DFT (PBEsol) run on TiLa5Se4 (I4/m) (remark: another spin order may be lower) finished: magnetic moment = 3.04 μB per formula unit
vdW-DF-cx run on WReTe4 (P-6m2) (remark: another spin order may be lower) finished: magnetic moment = 0.50 μB/formula unit
r2SCAN meta-GGA run on MgAgAs (F-43m) finished: total magnetic moment = 0.00 μB/formula unit
r2SCAN meta-GGA run on Co3Ti3Ge2Si (P-62m) (remark: another spin order may be lower) finished: net magnetic moment = 1.11 μB per formula unit
DFT (PBEsol) run on NiRuCo6 (Pmm2) (remark: another spin order may be lower) finished: magnetic moment per formula unit = 9.46 μB
r2SCAN meta-GGA run on Co5Cu (Cmmm) (remark: another spin order may be lower) finished: net moment per formula unit = 9.04 μB
r2SCAN+rVV10 run on Sn2Pt2TaSc (I-42d) finished: total spin moment = 0.00 μB/formula unit
r2SCAN+rVV10 run on NbTl3Te4 (I-43m) finished: magnetic moment = 0.00 μB per formula unit
r2SCAN+SOC run on MnSeF (P3m1) finished: magnetic moment = 4.00 μB/formula unit
r2SCAN meta-GGA run on Ag3MgCa2 (P21/m) finished: magnetic moment per formula unit = 0.00 μB
r2SCAN meta-GGA run on ZnMn4Hf (F-43m) finished: net magnetic moment = 0.00 μB/formula unit
HSE06 hybrid DFT run on Be2Zn3S5 (I-4m2) finished: net magnetic moment per f.u. = 0.00 μB
r2SCAN meta-GGA run on La24ZrTi11O60 (Pm) finished: magnetic moment per formula unit = 0.00 μB
DFT-LDA run on skutterudite Ru4EuSb12 finished: net moment = 6.45 μB/formula unit
r2SCAN meta-GGA run on PdMgSm (P-62m) (remark: 4f moments left out) finished: total spin moment per formula unit = 0.00 μB
r2SCAN+rVV10 run on ZrAl2S5 (Cmcm) finished: net moment = 0.00 μB/formula unit